Task: estimate the PBEsol result for Ag₂Sr₂SeTeF₂ [Cm] (remark: doubtful).
Answer: static dielectric constant ε0 15.4

Q: What does r2SCAN+U and HSE06 give for MoKP₂O₇ [P2₁/c]?
A: The static dielectric constant ε0 is 6.4.

Task: estimate the r2SCAN result for InLiSiO₄ [Pnma].
Answer: static dielectric constant ε0 9.2

Q: What does r2SCAN give for wolframite-type scandium niobate [P2/c] (under biaxial strain of +1% in the (001) plane)?
A: The static dielectric constant ε0 is 25.2.

Task: estimate the PBEsol result for Al₃InP₃As [Pmm2].
Answer: static dielectric constant ε0 11.5

Task: estimate the PBEsol result for Li2PbCl4 [C2/m].
Answer: static dielectric constant ε0 9.4

Q: What does r2SCAN give for gallium antimonate [P2₁/c]?
A: The static dielectric constant ε0 is 12.4.

Task: estimate the r2SCAN result for PbB₅O₇F₃ [Cmc2₁].
Answer: static dielectric constant ε0 7.8